DFT results

crystal & space group & system & theory & adsorption energy for CO bound to a cationic metal or metalloid centre [eV] & adsorption energy for H$_{2}$O bound to a cationic metal or metalloid centre [eV] & ΔΔE_ads(CO − H$_{2}$O) at a metal/metalloid ion site [eV] \\
\hline
CuMn$_{2}$AlO$_{6}$ & C2/m & (001) surface plane, on: cation & r2SCAN+U & -2.01 & -1.26 & -0.75 \\
Cu$_{2}$MgMn$_{2}$O$_{6}$ & C2/m & (001) surface plane, on: cation & r2SCAN+U & -1.94 & -1.17 & -0.76 \\